brunogeierite (Fe2GeO4) was studied in r2SCAN, where its cell volume V equals 589.7 Å³ and its number of formula units Z equals 8.
Within MACE-MPA-0+D3(BJ) (machine-learned potential), Bi2S2Se [P2/m, no. 10] is found to have a volume of the unit cell (10 atoms) of 264.5 Å³.
Within r2SCAN, C15 HfCo2 [Fd-3m] is found to have a cell volume of 327.1 Å³, a number of formula units Z of 8 and a volume per atom of 13.63 Å³.
Ruddlesden-Popper SnBa2O4 [I4/mmm, no. 139] was studied in r2SCAN, where its unit cell volume (14 atoms) equals 230.3 Å³ and its volume per atom equals 16.45 Å³.
IrAsTe [P213, no. 198] was studied in PBEsol, where its unit cell volume (12 atoms) equals 234.7 Å³.
Cu2CoO3 [Pmmn] was studied in r2SCAN+U, where its unit cell volume equals 121.7 Å³ and its number of formula units Z equals 2.
GaTi2N [R3m, no. 160] was studied in r2SCAN, where its volume of the conventional unit cell (hexagonal axes) equals 154.9 Å³, its number of atoms in the cell equals 12 and its volume per atom equals 12.91 Å³.
CuVO4 [Imma, no. 74] was studied in r2SCAN, where its unit cell volume (24 atoms) equals 259.3 Å³ and its volume per atom equals 10.80 Å³.
CdB2O4 [Cccm, no. 66] was studied in SevenNet-l3i5 (machine-learned potential), where its unit cell volume equals 278.3 Å³ and its number of atoms in the cell equals 28.
Within revPBE+D3, FeB-type PtY is found to have a cell volume V (Z = 4) of 169.8 Å³.
In2CdSiN4 [I-42m, no. 121] was studied in PBEsol, where its volume of the unit cell equals 216.1 Å³ and its number of atoms in the cell equals 16.
Ba3SiSe4O [R3m] was studied in r2SCAN, where its cell volume (hexagonal axes) equals 833.1 Å³ and its number of formula units Z equals 3.
ZnP2Te [R3m] was studied in SCAN+rVV10, where its volume of the unit cell (hexagonal axes, Z = 3) equals 257.5 Å³.
IrSbAs [P21/c, no. 14] was studied in PBEsol, where its cell volume V (12 atoms) equals 235.7 Å³.
PtNi [Pm-3m, no. 221] was studied in PBE, where its cell volume (2 atoms) equals 26.63 Å³.
Within PBEsol, half-Heusler SnPdTi is found to have a volume of the conventional unit cell (12 atoms) of 230.4 Å³.
Zr3HfO8 [Pm-3m, no. 221] was studied in r2SCAN+D3(BJ), where its cell volume V (12 atoms) equals 130.2 Å³ and its volume per atom equals 10.85 Å³.
ZrTa [Pm-3m] was studied in EAM (force field), where its unit cell volume (Z = 1) equals 40.49 Å³ and its volume per atom equals 20.25 Å³.
SnPt3Ba3 [Cmcm, no. 63] was studied in r2SCAN, where its conventional cell volume equals 801.9 Å³ and its number of formula units Z equals 4.
Within r2SCAN+rVV10, AlCdCuTe3 [I-42d, no. 122] is found to have a unit cell volume of 1410 Å³, a number of atoms in the cell of 48 and a volume per atom of 29.37 Å³.
FeLa2ScO6 [R-3, no. 148] was studied in r2SCAN+rVV10 (remark: not the ground state), where its cell volume V (hexagonal axes) equals 378.2 Å³ and its number of formula units Z equals 3.
Within PBEsol, CaRu2BPb2 [P4/mmm] is found to have a volume of the unit cell of 115.6 Å³ and a number of atoms in the cell of 6.
Within r2SCAN+rVV10, Au3TeBr [P21/m] is found to have a cell volume of 274.5 Å³ and a number of atoms in the cell of 10.
Sn2Ir [Fm-3m, no. 225] was studied in PBEsol, where its cell volume (Z = 4) equals 255.8 Å³.